Computed values

compound, functional, interface energy [J m⁻²]
Sc3CoC4/4H-SiC(000-1) contact, r2SCAN meta-GGA, 1.56
SrGe/O-terminated diamond(100) contact, r2SCAN meta-GGA, -3.64
CrB/GaAs(100) contact, r2SCAN meta-GGA, 2.17
RhSi/ZnO(10-10) contact, r2SCAN meta-GGA, 1.33
Nb3In/AlN(0001) contact, r2SCAN meta-GGA, 1.96
CoSi2/InGaP2(001) contact, r2SCAN meta-GGA, 1.32
Co2Si on O-terminated diamond(001), r2SCAN meta-GGA, -1.70
CuZn/InGaP2(001) contact, r2SCAN meta-GGA, 0.80
V3Sb/Si(100) contact, r2SCAN meta-GGA, 1.23
"Lu3Si5 on Si(111), with segregated Sb", r2SCAN meta-GGA, 0.50
PdZn/Ge(100) contact, r2SCAN meta-GGA, 0.81
TiAl/BP(110) contact, r2SCAN meta-GGA, 0.91
TiNi2Ga on AlGaAs2(110), r2SCAN meta-GGA, 0.61
PdCoO2/GaSb(110) contact, r2SCAN meta-GGA, -1.71
Hf5Sn3/AlGaSb2(001) contact, r2SCAN meta-GGA, 0.54
VSn2 on Ge(111), r2SCAN meta-GGA, 0.60
"Ti5Si3/Si(111) contact, with Sc segregated at the interface", r2SCAN meta-GGA, 0.60
Au/SiGe(110) contact, r2SCAN meta-GGA, 0.562
"GdSi2 on Si(110), with segregated Se", r2SCAN meta-GGA, 0.17
Nb3Rh on GaP(110), r2SCAN meta-GGA, 0.52
Pd2Ge/GaN(0001) contact, r2SCAN meta-GGA, 1.85
Zr3In/AlAs(001) contact, r2SCAN meta-GGA, 0.09
Pd on In2AsP(001), r2SCAN meta-GGA, -1.49
Cu/β-Ga2O3(010) contact, r2SCAN meta-GGA, 2.19
Pd2B/Si(110) contact, r2SCAN meta-GGA, -0.05
Ir/α-Ga2O3(11-20) contact, r2SCAN meta-GGA, 2.63
VNi2/CdSe(0001) contact, r2SCAN meta-GGA, 0.91
AuGa2 on 4H-SiC(000-1), r2SCAN meta-GGA, 1.45
HfN/H-terminated diamond(111) contact, r2SCAN meta-GGA, 0.11
ErGa2 on GaN(10-10), r2SCAN meta-GGA, 0.56
Cr3Si/AlP(001) contact, r2SCAN meta-GGA, 1.70
V3Rh/ZnTe(001) contact, r2SCAN meta-GGA, 1.37